First-principles data

At the DFT-r2SCAN level, Mg2AgBi (space group P4/mmm) shows a V/N of 22.3 Å3/atom.
At the DFT-r2SCAN level, Li3Cu2Al3 (space group R3m) shows a V/N of 13.3 Å3/atom.
According to r2SCAN+U, Ni2PdNpO8 (space group Cmmm) has an absolute local spin moment on Ni including SOC of 1.51 Bohr magnetons, an absolute local spin moment on Pd including SOC of 0.17 Bohr magnetons, an absolute local spin moment on Np including SOC of 1.05 Bohr magnetons and a total spin magnetization with SOC of 5.00 μB per formula unit.
According to r2SCAN+rVV10, Na2B12I12 (space group P-1) has an E above hull of 0.0 meV atom⁻¹, a cohesive energy (E_coh) of 4.07 eV/atom, a volumetric mass density of 3.96 g/cm^3 and a SOC-corrected formation energy of -0.395 eV/atom.